First-principles data

With r²SCAN, we obtain for YbAlB4 (Cmmm) a net magnetisation per formula unit of 0.00 μ_B. With GGA-PBEsol, we obtain for YCoC (P4_2/mmc) a net magnetisation per formula unit of 0.29 μ_B. Calculations on VFeCoGa (F-43m) with MS1 (remark: other calculations of this phase find no net moment) yield a net magnetisation per formula unit of 1.0 μ_B. With LDA, we obtain for Ni2GeAs (P-6m2) a net magnetisation per formula unit of 0.00 μ_B. With r²SCAN, we obtain for Ag21Cu3Si7BO32 (R3) a net magnetisation per formula unit of 8.73 μ_B. Calculations on FeCoIr2 (P4/mmm) with r²SCAN yield a net magnetisation per formula unit of 0.00 μ_B. Calculations on KIn3Ta3WO12 (Cm) with r²SCAN yield a net magnetisation per formula unit of 0.22 μ_B. Calculations on ErOs3B2 (P6/mmm) with r²SCAN (remark: 4f moments left out) yield a net magnetisation per formula unit of 0.00 μ_B. Calculations on CaLaFeWO6 (Pc) with r2SCAN+U yield a net magnetisation per formula unit of 3.0 μ_B. Calculations on B2 ZrCo (Pm-3m) with optB86b-vdW (remark: not the ground state) yield a net magnetisation per formula unit of 0.44 μ_B. Calculations on Hf2Ta2N3 (I4/mmm) with GGA-PBEsol yield a net magnetisation per formula unit of 0.00 μ_B. Calculations on Li2PdSb2 (P21/c) with r2SCAN+rVV10 yield a net magnetisation per formula unit of 0.00 μ_B.